First-principles data

With DFT-PBEsol, we obtain for ordered Cd0.8Zn0.2Te (I-4m2) a single-crystal elastic constant C13 of 36.54 GPa, a single-crystal elastic constant C33 of 55.74 GPa, a single-crystal elastic constant C44 of 21.16 GPa, a VRH Poisson's ratio of 0.339, a vL (polycrystal) of 3.302 km s⁻¹ and an isotropic aggregate VS of 1.631 km s⁻¹. Calculations on BaCl6Np (R-3) with DFT-HSE06 yield a calculated Eg^dir of 3.69 eV. With r²SCAN+rVV10, we obtain for glassy Si0.58Al0.15B0.14Sr0.13O0.69N0.69 (remark: a learned potential made the glass) an electronic dielectric constant of 3.22 and a static dielectric constant of 9.04. Calculations on B4La5Rh15 (P4/mmm) with DFT-r2SCAN yield an orbital-resolved DOS at EF for La 5d (eV⁻¹ per La atom) of 0.20, an orbital-resolved DOS at EF for La 4f (eV⁻¹ per La atom) of 0.021, an orbital-resolved DOS at EF for Rh 4d (eV⁻¹ per Rh atom) of 1.02 and an orbital-resolved DOS at EF for B 2p (eV⁻¹ per B atom) of 0.13. With MS1, we obtain for Al2CHf6 (Fm-3m) a density of states N(E) averaged over approximately EF ± 0.2 eV of 1.202 states/eV per atom. With r²SCAN+rVV10, we obtain for DyAgTe2 (P-421m) an E_form of -1.08 eV atom⁻¹. Calculations on CFO3RbSr (P-6m2) with DFT-r2SCAN yield a lowest zone-center optical phonon frequency (negative if imaginary) of 90.24 cm^-1, a mean electronic dielectric constant ε∞ of 2.311, a long-wavelength index of refraction (isotropic average) of 1.520 and a Δn (ne − no) of -0.104. With DFT-r2SCAN, we obtain for CaGe (Cmcm) (remark: without LO-TO splitting) a top zone-centre optical mode of 219 cm^-1.